Formula & Space group & Case & Theory & Remark & Largest displacement of a host atom [Å] \\
\hline
monoclinic SnKFBr2 & P21/m, No. 11 & neutral F self-interstitial (F_i), 30-atom supercell & r²SCAN+D3(BJ) & - & 0.794 \\
Sr3In7Ga4 & P-1 & neutral Sr-on-In antisite (5-fold site), 28-atom cell & r²SCAN & doubtful: a reported test of magnetic order or of stability may not show what is said of it & 2.074 \\
orthorhombic Y5Ni2As (yttrium nickel arsenide) & Fmmm, No. 69 & neutral As self-interstitial (As_i), 32-atom supercell & r²SCAN & - & 3.860 \\
triclinic SnGe13 (tin germanide) & P1, No. 1 & neutral Ge self-interstitial (Ge_i), 28-atom supercell & r²SCAN & - & 0.193 \\
MgSc2Zn & P4/mmm & neutral Sc-on-Mg antisite, 32-atom cell & r²SCAN & - & 0.125 \\